{"compound": "Ba7Zr(BO3)6", "space_group": "R-3", "system": "interstitial H", "method": "HSE06", "(-/+) charge transition level above the VBM [eV]": 3.43, "(-/+) charge transition level below the CBM [eV]": 2.31}
{"compound": "CdZn₃Ni₄Pd₂Pt₂O₁₆", "space_group": "Pmm2, orthorhombic", "method": "r2SCAN+U", "net magnetization [μB per atom]": 0.00}
{"compound": "La2Au6Ge3", "space_group": "P-62m", "method": "r2SCAN", "plasma energy ħω_p [eV]": 3.44, "rms Fermi velocity ⟨v_F²⟩^(1/2) [×10⁵ m/s]": 4.87, "product of resistivity and mean free path [×10⁻¹⁶ Ω m²]": 21.3, "plasma frequency along the direction where it is lowest [eV]": 2.83, "largest principal value of ωp [eV]": 4.41, "resistivity–mean free path product along the best axis [×10⁻¹⁶ Ω m²]": 14.2}
{"compound": "GaVO₄", "space_group": "I4₁/a, tetragonal", "method": "PET-MAD-S 1.6 (machine-learned potential)", "remark": "without LO-TO splitting", "highest-frequency Γ mode without LO–TO splitting [cm^-1]": 864}
{"compound": "CePt", "space_group": "Cmcm, orthorhombic", "method": "r2SCAN", "N(EF) [per eV per atom]": 1.84}
{"compound": "AgCd2GaSe4", "space_group": "Pm", "system": "electrons", "method": "HSE06 + SOC", "thermoelectric power at 300 K and a carrier density of 1e+18 cm⁻³ [μV/K]": -53, "thermoelectric power at 300 K and a carrier density of 1e+19 cm⁻³ [μV/K]": -97, "thermoelectric power at 300 K and a carrier density of 1e+20 cm⁻³ [μV/K]": -21}
{"compound": "alpha-CaF₂", "system": "[111] axis strained by +1%, remaining dimensions unchanged", "method": "DD-r2SCANH", "calculated minimum direct band gap [eV]": 12.90, "expt.": "unstrained CaF2 (fluorite, Fm-3m): smallest direct gap = 11.7 eV (single crystal, Γ15-Γ1 interband transition, above exciton peak, reflection spectra)"}
{"compound": "MgCdSi2As4", "space_group": "Aem2", "method": "r2SCAN+D4", "remark": "doubtful: it includes the strain energy of another functional's geometry", "formation enthalpy [eV/atom]": -0.26}
{"compound": "CsAlP₂Se₆S", "space_group": "C2, monoclinic", "method": "r2SCAN + SOC", "valence-band spin splitting [meV]": 16, "spin splitting of the conduction band [meV]": 11, "SOC-induced spin-splitting parameter α (conduction band) [eV Å]": 0.18}
{"compound": "β-MoSi₂", "space_group": "P6₂22, hexagonal", "system": "(101̄0) in-plane biaxial strain of +2.4%, no out-of-plane cell relaxation", "method": "BEEF-vdW", "remark": "doubtful: the gap is so narrow that the bands may be crossed or inverted", "calculated band-gap energy [eV]": 0.10}
{"compound": "ScPtBe", "space_group": "Cmcm, orthorhombic", "method": "r2SCAN", "unscreened plasma frequency ωp from the r²SCAN functional [eV]": 5.06, "300 K resistivity of 8-nm-wide square nanowires calculated with the r²SCAN functional [μΩ-cm]": 20.5, "ρph(77 K) from Ziman's formula with r2SCAN [μΩ-cm]": 3.40, "Drude relaxation time at 300 K (r2SCAN) [fs]": 8.0, "phonon-limited (1/ρ)(dρ/dT) at T = 300 K from r2SCAN [% per K]": 0.384, "resistivity anisotropy ρ_max/ρ_min": 3.29}
{"compound": "GaAl7O12", "space_group": "R-3", "method": "r2SCAN", "net magnetization [μB per atom]": 0.00}